DFT results

Compound  Space group  Case  Functional  Mean ratio of phonon linewidth to phonon frequency at 300 K from the Boltzmann equation with MLIP force constants [%]  off-diagonal fraction κ$_{OD}$/κ$_L$ at 300 K (phonon Boltzmann transport, MLFF) [%]  Relative contribution of four-phonon processes to the scattering of heat-carrying modes at 300 K, from the Boltzmann transport equation with a machine-learned potential [%]  κ-weighted median phonon MFP (MLIP, BTE, 300 K) [nm]
manganese carbodiimide (MnCN$_2$)  R$\bar{3}$m, rhombohedral  temperature: 300  Boltzmann equation in PET-OMat, on a structure that the potential relaxed and DFT didn't  2.00  2.00  18.0  12.1